Within r²SCAN, a (103) slab of barium magnesium silicide BaMg$_{2}$Si$_{2}$ (I4/mmm) (outermost layer Mg, subsurface Si) is found to have a tensile surface stress averaged over directions of 1.0 N/m.
The (100) surface of BaLaCuS3 (Pnma) (ending in half a plane of Cu over S, Ba, S, S, La, La, S, S, Ba, S and 2 Cu) was studied in r²SCAN, where its tensile surface stress averaged over directions equals 1.1 N/m.
A (10$\bar{1}$1) slab of eta-MgZn$_{2}$ (P6$_{3}$/mmc) (outermost layer a half-occupied layer of Zn, subsurface 2 Zn) was studied in r²SCAN, where its tensile surface stress averaged over directions equals 1.7 N/m.
Within r²SCAN, a (0001) slab of thulium copper silicide TmCuSi (P6$_{3}$/mmc) (outermost layer a half-occupied layer of Tm, subsurface CuSi) is found to have a tensile surface stress averaged over directions of -0.1 N/m.
Within r²SCAN, a (20$\bar{1}$) slab of YSc$_{2}$ intermetallic (C2/m) (outermost layer 2 Sc, subsurface Y) is found to have a tensile surface stress averaged over directions of 0.6 N/m.
Within r²SCAN, a (100) slab of TiFeRhAl intermetallic (F$\bar{4}$3m) (outermost layer a half-occupied layer of FeRh, subsurface TiAl) is found to have a tensile surface stress averaged over directions of 2.3 N/m.
A (10$\bar{1}$0) slab of gadolinium palladium antimonide GdPdSb (P6$_{3}$mc) (outermost layer a half-occupied layer of Gd, subsurface PdSb) was studied in r²SCAN, where its tensile surface stress averaged over directions equals -1.0 N/m.
A (01$\bar{1}$2) slab of hexagonal Sb$_{2}$Te (P$\bar{3}$m1) (outermost layer Sb, subsurface Sb and Te) was studied in r2SCAN+rVV10, where its tensile surface stress averaged over directions equals 0.4 N/m.
Within r²SCAN, a (110) slab of ZrNi$_{4}$Ag intermetallic (F$\bar{4}$3m) (outermost layer a half-occupied layer of Ni, subsurface ZrNi$_{2}$Ag) is found to have a tensile surface stress averaged over directions of 1.9 N/m.
Within r²SCAN, a (111) slab of ScAgInSn intermetallic (Pmmm) (outermost layer ScAgInSn, subsurface ScAgInSn) is found to have a tensile surface stress averaged over directions of 1.6 N/m.
A (001) slab of Ni$_{2}$Pt intermetallic (C2/m) (outermost layer a half-occupied layer of Ni, subsurface Ni and Pt) was studied in r²SCAN, where its tensile surface stress averaged over directions equals 1.3 N/m.
Within r²SCAN, a (101) slab of tetragonal Mo$_{2}$B (I4/mcm) (outermost layer Mo, subsurface B) is found to have a tensile surface stress averaged over directions of 3.1 N/m.